DFT results

r2SCAN predicts that BaAl2As2O7 (R32) has a unit cell volume (hexagonal axes) of 590.0 Å³ and a number of formula units Z of 3.
OFR2 gives β-BeI2 a unit cell volume (Z = 32) of 3177 Å³.